First-principles data

According to r2SCAN+rVV10, the (110) surface plane of Ba8IrO2 [C2/m] (outermost layer Ba, subsurface Ba and O) has a work function φ of 2.44 eV. According to WC, TaRhCoZn [F-43m] (remark: doubtful: the smearing may have much effect on the result) has a total magnetic moment per atom of 0.08 μ_B/atom. At the r²SCAN level, Sr2GaAlS5 [Cmc21] shows a conduction-band Fröhlich electron–phonon coupling constant of 1.98, an electron polaron binding energy Ep of 64 meV, an e⁻ polaron eff. mass of 0.71 mₑ, a hole Fröhlich coupling constant of 2.64, a polaron binding energy Ep (holes) of 86 meV and an effective mass of the hole polaron of 1.8 mₑ. According to DD-RSH-CAM, a V(P) center in CuP10 [P-1] (site 2i at 0.17 0.13 0.01) has a (0/+) charge transition level above the VBM of 0.01 eV, a (0/+) charge transition level below the CBM of 1.72 eV, a (-/0) charge transition level above the VBM of 0.75 eV and a (-/0) charge transition level below the CBM of 0.97 eV. According to r2SCAN with HSE06 band edges, a Sn(Cu) center in stannite Cu2CdSnSe4 [I-42m] (remark: further charges may be stable) has a zero-phonon line for hole capture in charge state +1 of 0.34 eV, a relaxation energy for hole capture in charge state +1 of 0.14 eV, a mean phonon energy Eph for capture of a hole by the +1 charge state of 15 meV, a S (Huang–Rhys, lower bound) for h⁺ capture at q = +1 of 9.5, a classical NMP hole-capture barrier (initial charge state +1) of 0.08 eV and an emission peak energy for radiative hole capture in charge state +1 of 0.21 eV. According to HSE03, PdF4 [Fdd2] (remark: doubtful) has a theoretical direct band gap of 2.794 eV. According to r2SCAN+rVV10 with HSE06 band edges, a V(Al) center in ordered In0.5Al0.5Sb [I-42d] (remark: further charges may be stable) has a (-/+) charge transition level above the VBM of 0.34 eV, a (-/+) charge transition level below the CBM of 1.00 eV, a (2-/-) charge transition level above the VBM of 0.42 eV, a (2-/-) charge transition level below the CBM of 0.91 eV, a (3-/2-) charge transition level above the VBM of 0.73 eV and a (3-/2-) charge transition level below the CBM of 0.60 eV. At the r²SCAN level, Y8Pd2Ag [C2/m] shows an average Bader volume of Y of 22.4 Å^3, an average Bader volume of Pd of 39.6 Å^3 and an average Bader volume of Ag of 42.1 Å^3. At the r2SCAN+rVV10 level, Ia-3 Dy2O3(110) on P4/nmm Ba2OTe(001) shows a work of interfacial separation of 0.88 J/m2, a shortest interatomic distance across the interface of 2.62 Å and an interfacial dipole of -0.45 eV. At the PBEsol level, NaSrZnBi [F-43m] shows a theoretical bandgap of 0.20 eV. According to PET-OMat-S (machine-learned potential), MnFe2CoNi6 [P21/m] has an E_f of -0.06 eV/atom. At the r2SCAN+rVV10 level, C10H12N2O4Zn [P2/c] shows a modulus of elasticity in shear of 8.7 GPa, a Young's modulus (Y) of 23.0 GPa, a Poisson's ratio of 0.31, a theoretical density of 1.91 g/cm^3, a bulk modulus of elasticity of 18.2 GPa and a universal anisotropy factor AU of 4.5.